Computed values

Al2 As1 Ga4 P5 (Cm, monoclinic) by RPBE -> unit cell volume (24 atoms) 530.5 Å³, volume per atom 22.10 Å³
Mo2 N3 Ru1 (Cmc21, orthorhombic) by MACE-MPA-0 (machine-learned potential) -> cell volume V 235.7 Å³, number of atoms in the cell 24
chalcopyrite lithium indium diselenide (I-42d, tetragonal) by r2SCAN+rVV10 -> volume of the unit cell (Z = 4) 413.4 Å³, volume per atom 25.84 Å³
C14 TiCr2 (P63/mmc, hexagonal) by r2SCAN0 -> unit-cell volume (12 atoms) 204.5 Å³
In2 Pd1 Zn1 (Pmm2, orthorhombic) by revPBE -> volume of the conventional unit cell (Z = 1) 80.49 Å³
Au2 Hf1 Zn1 (P4/mmm, tetragonal) by r²SCAN -> cell volume (4 atoms) 69.38 Å³
GdScO3 (Pnma) by r²SCAN -> conventional cell volume (Z = 4) 250.2 Å³
ordered Ta0.4Nb0.6N (C2, monoclinic) by GGA-PBE -> volume of the unit cell (20 atoms) 218.7 Å³
gallium trichloride (R-3c, rhombohedral) by PET-OMAD-S (machine-learned potential) -> cell volume V (hexagonal axes, 24 atoms) 500.9 Å³
antifluorite potassium hexachlororhenate (Fm-3m, cubic) by PET-OMat-S (machine-learned potential) -> volume of the conventional unit cell (36 atoms) 1019 Å³
Bi2 S6 Ti1 (Fdd2, orthorhombic) by LDA (remark: doubtful: it relaxed to a cell whose proportions differ from the given one's by over 8%) -> unit cell volume 2002 Å³, number of formula units Z 8
Pd2AuTe6 (P-31m) by r²SCAN -> unit cell volume (9 atoms) 228.0 Å³